DFT results

Task: estimate the HSE06 result for Mg3Mn3Se4Te2 (space group P3m1) (+1% biaxial strain in the (0001) plane) (remark: not the ground state).
Answer: strain normal to the (0001) plane -0.836 %

Q: What does r²SCAN give for magnesium nitride (space group No. 194) (under biaxial strain of +1% in the (0001) plane)?
A: The strain normal to the (0001) plane is -0.448 %.

Task: estimate the HSE06 result for Ga3Al2P2Sb3 (space group R3m) (+1% biaxial strain in the (0001) plane).
Answer: strain normal to the (0001) plane -0.446 %

Task: estimate the HSE06+D3 result for TeP2O6F2 (space group P-3) (-0.5% biaxial strain in the (0001) plane).
Answer: strain normal to the (0001) plane 0.569 %

Task: estimate the r²SCAN+D3(BJ) result for tungstenite (tungsten disulfide) (space group No. 194) (under biaxial strain of +2% in the (0001) plane).
Answer: strain normal to the (0001) plane -0.707 %

Q: What does r²SCAN give for ordered In0.5Al0.5P0.5As0.5 (space group No. 160) (under biaxial strain of -0.5% in the (0001) plane)?
A: The strain normal to the (0001) plane is 0.270 %.

Q: What does HSE06 give for Al6BAs7 (space group No. 160) (under biaxial strain of +2.25% in the (0001) plane)?
A: The strain normal to the (0001) plane is -1.024 %.